DFT results

* bilayer antimony: r2SCAN+rVV10 separation energy per unit area 0.349 J m⁻², ks 79.0 GPa/nm, vertical distance between the layers' facing surface atoms 2.43 Å
* ordered HgSe0.625Te0.375 (space group P3m1, no. 156): r²SCAN lowest optical phonon frequency at Γ (imaginary shown as negative) 11.64 cm-1
* gamma-AgI, p-type transport: HSE06 with spin–orbit coupling thermoelectric power (TEP) at 600 K with doping of 1e+18 per cubic centimetre 597 μV K⁻¹, thermoelectric power (TEP) at 600 K with doping of 1e+19 per cubic centimetre 400 μV K⁻¹, thermoelectric power (TEP) at 600 K with doping of 1e+20 per cubic centimetre 210 μV K⁻¹, thermoelectric power (TEP) at 600 K with doping of 1e+21 per cubic centimetre 72 μV K⁻¹
* ordered Na0.5Li0.5ScS2 (space group P3m1, no. 156): GW (G₀W₀@r2SCAN) calculated band gap Eg 3.16 eV
* FeAl3Si2 (space group Pbcn): r²SCAN 3d-projected electron count per Fe site in the occupied bands 7.2, EF-referenced center of mass of the occupied Fe 3d partial DOS -2.03 eV, 3p-projected electron count per Al site in the occupied bands 2.1, EF-referenced center of mass of the occupied Al 3p partial DOS -4.80 eV, 3p-projected electron count per Si site in the occupied bands 2.8, EF-referenced center of mass of the occupied Si 3p partial DOS -4.17 eV
* ZnIn2Se4 (space group I-4): the RPA on formation and cohesion (on r2SCAN's orbitals) RPA formation energy -0.75 eV atom⁻¹, cohesive energy E_coh from ACFDT-RPA 2.97 eV atom⁻¹
* R-3c Cr2O3(10-11) on I41/a HfGeO4(001): r2SCAN+rVV10 work of separation per unit area 1.87 J m⁻², minimum atom–atom distance between film and substrate 1.92 Å, interface dipole Δ -0.01 eV
* Ca4Pd3Ag (space group Pmm2): r²SCAN interband contribution to ε2 at 3 eV 6.3, interband contribution to ε2 at 5 eV 3.8